Simulation summary

formula & space group & case & functional & remark & result \\
\hline
BiCmRu$_2$O$_7$ & Imma, orthorhombic & - & DFT (r2SCAN) & - & energy of formation -1.75 eV/atom \\
CuPt$_8$ & I4/mmm, tetragonal & - & r2SCAN+rVV10 & - & volume 14.7 Å³/atom \\
Al$_3$Ni$_2$Ce & P6/mmm, hexagonal & - & DFT (r2SCAN) & - & volume 16.0 Å³/atom \\
GdB$_6$ & Pm$\bar{3}$m, cubic & - & DFT (PBEsol) & - & lowest optical phonon at the zone centre (negative if imaginary) 129.3 cm⁻¹ \\
Cu$_3$CeRb$_2$F$_{12}$ & R$\bar{3}$m, rhombohedral & - & r2SCAN+U & - & mean Bader basin volume (Rb) 29.0 Å³; mean Bader basin volume (Ce) 15.9 Å³; mean Bader basin volume (Cu) 9.1 Å³; mean Bader basin volume (F) 15.3 Å³ \\
BaTeF6 & P21/c & - & DFT (r2SCAN) & - & field gradient Vzz (Ba) 5.35 ×10²¹ V/m²; field gradient's asymmetry (Ba) 0.61; quadrupole coupling size (Ba) 30.5 MHz; highest NQR line (Ba) 16.2 MHz; field gradient Vzz (Te) -34.4 ×10²¹ V/m²; field gradient's asymmetry (Te) 0.03 \\
GaAs/Zn$_x$Mg$_{1-x}$Se (x = 0.875) (substrate: GaAs(110)) & - & - & HSE06 with spin–orbit coupling & this method failed a lab check: barrier for electrons & electron barrier from the first layer into the second 0.075 eV \\
NbRuSr$_2$O$_6$ & I4/m, tetragonal & evaluated at temperature T = 300 K & DFT (r2SCAN) & - & frequency below which heat is carried (50%) 93 cm-1; frequency below which heat is carried (90%) 302 cm-1 \\
InAg & Cmcm, orthorhombic & - & r2SCAN+rVV10, from the Fermi surface & - & mean plasma frequency 7.60 eV \\
TiIn$_2$CsCl$_6$ & C2/m, monoclinic & - & hybrid DFT (HSE06) & - & calculated least direct gap 2.67 eV \\
BiSrO$_2$Br & Cmcm, orthorhombic & strontium-on-bismuth antisite & r2SCAN with HSE06 band edges & further charges may be stable & zero phonon line (electron capture at charge 0) 3.18 eV; relaxation energy (electron capture at charge 0) 1.31 eV; mean phonon energy (electron capture at charge 0) 42 meV; lower bound on the Huang Rhys factor (electron capture at charge 0) 30.9; classical barrier to nonradiative capture (electron capture at charge 0) 0.66 eV; emission peak if radiative (electron capture at charge 0) 1.87 eV \\
WO(P2O7) & C2/m & interstitial H & r2SCAN+rVV10 with HSE06 band edges & further charges may be stable & emission width at 300 K (hole capture at charge 0) 0.73 eV \\
SnGaPt$_2$ & P2$_1$/m, monoclinic & 119Sn Mössbauer spectrum & DFT (r2SCAN) & - & isomer shift against CaSnO3 or SnO2 (Sn) 1.76 mm/s; quadrupole splitting (Sn) -0.67 mm/s; field gradient Vzz (Sn) 7.90 ×10²¹ V/m²; field gradient's asymmetry (Sn) 0.41 \\
RbIrPoO6 & P312 & - & DFT (r2SCAN) & - & energy of formation -1.00 eV/atom \\
MnBeO$_2$ & Pna2$_1$, orthorhombic & double counting: following, bands: pbesol, kelvin: 600 & PBEsol+DMFT at 600 K with no U on the anions & - & magnetic ions' share of the states at the poorer edge of the gap by DMFT, taken as 0 if there is no gap or a wide band sets it 0.00 % \\
Rb3Nd2AcSe6 & C2/m & - & r2SCAN+rVV10 & - & electron mass (along b) 0.49 m_e; electron mass (at 8° from a) 0.52 m_e; electron mass (at 8° from the normal to the ab plane) 0.70 m_e \\
Cr$_4$Si$_4$O$_{13}$ & P$\bar{1}$, triclinic & - & r2SCAN+U & - & energy above hull 110 meV/atom; density 3.77 g/cm³ \\
BiGdO$_4$ & C2/c, monoclinic & evaluated at temperature T = 300 K & DFT (r2SCAN) & - & frequency below which heat is carried in 100 nm grains (50%) 71 cm-1; frequency below which heat is carried in 100 nm grains (90%) 296 cm-1 \\
Cs$_2$OHF & P2$_1$/m, monoclinic & - & DFT (r2SCAN) & - & nearest neighbours (O–H) 0.96 Å; nearest neighbours (Cs–O) 2.87 Å; nearest neighbours (Cs–F) 2.98 Å \\
La$_3$N$_2$S & P$\bar{3}$m1, trigonal & - & DFT (r2SCAN) & - & states at the Fermi level per eV per atom of its element (La 5d) 0.36; states at the Fermi level per eV per atom of its element (La 4f) 0.045; states at the Fermi level per eV per atom of its element (N 2p) 0.026; states at the Fermi level per eV per atom of its element (S 3p) 0.032 \\
Rb$_2$CsBr$_3$ & Immm, orthorhombic & - & r2SCAN+rVV10 shifted to the HSE06 gap & - & onset of direct absorption at 1 per μm 5.53 eV; calculated onset above band gap 0.02 eV; onset of direct absorption at 10 per μm 6.35 eV; direct absorption at 589 nm 0.00 per μm; efficiency of an ideal solar cell 0.5 μm thick by direct absorption 0.0 % \\
OsCs$_2$Cl$_4$F$_2$ & I4/mmm, tetragonal & 189Os Mössbauer spectrum & r2SCAN+rVV10 & - & isomer shift against a source of ¹⁸⁹Ir (Os) 0.95 mm/s \\
cubic ZrSrO$_3$ & Pm$\bar{3}$m, cubic & - & DFT (r2SCAN) & - & electron density of states mass 1.5 m_e; effective density of conduction states at 300 K 4.5e+19 per cm³; distance to the next conduction band 0.00 eV; hole mass 2.0 m_e; hole density of states mass 5.8 m_e; effective density of valence states at 300 K 3.5e+20 per cm³ \\
AuCu$_6$Pt$_5$ & Cmmm, orthorhombic & - & DFT (r2SCAN) & - & resistivity times mean free path along worst axis 12.6 ×10⁻¹⁶ Ω m² \\